DFT results

- C7H7CoNO6 (space group No. 15): HSE06 computed band gap energy E$_{g}$ of the free-standing monolayer 4.38 eV
- Bi$_{3}$TeBr$_{7}$ (space group P3m1, trigonal): HSE06 computed band gap energy E$_{g}$ of the free-standing monolayer 2.91 eV
- NiNbTe$_{2}$ (space group P2$_{1}$/c, monoclinic): r²SCAN+rVV10 computed band gap energy E$_{g}$ of the free-standing monolayer 0.00 eV
- arsenic trioxide (As$_{2}$O$_{3}$) (space group P2$_{1}$/c, monoclinic): r²SCAN+rVV10 computed band gap energy E$_{g}$ of the free-standing monolayer 4.75 eV, computed minimum direct band gap of the monolayer 4.80 eV
- sodium tetrachloroiodate (NaICl$_{4}$) (space group C2/c, monoclinic): HSE06 computed band gap energy E$_{g}$ of the free-standing monolayer 3.59 eV
- CrInBr$_{6}$ (space group C2, monoclinic): HSE06 computed band gap energy E$_{g}$ of the free-standing monolayer 3.40 eV
- C$_{6}$H$_{6}$NNaO$_{3}$S (space group P2$_{1}$/c, monoclinic): HSE06 computed band gap energy E$_{g}$ of the free-standing monolayer 4.40 eV
- CaTeO3 (space group Pca21): r²SCAN+rVV10 computed band gap energy E$_{g}$ of the free-standing monolayer 4.40 eV, computed minimum direct band gap of the monolayer 4.47 eV, computed monolayer band gap with spin-orbit coupling 4.39 eV
- ZnHPO4·H2O (space group P-1): r²SCAN+rVV10 computed band gap energy E$_{g}$ of the free-standing monolayer 4.93 eV, computed minimum direct band gap of the monolayer 5.07 eV
- nickel diselenide (NiSe$_{2}$) (space group P-3m1, trigonal): HSE06 computed band gap energy E$_{g}$ of the free-standing monolayer 0.48 eV
- Mn$_{3}$NaCl$_{8}$ (space group C2/m, monoclinic): HSE06 computed band gap energy E$_{g}$ of the free-standing monolayer 1.12 eV
- Cu2RuO5 (space group P4mm): r²SCAN+rVV10 computed band gap energy E$_{g}$ of the free-standing monolayer 0.68 eV, computed minimum direct band gap of the monolayer 1.12 eV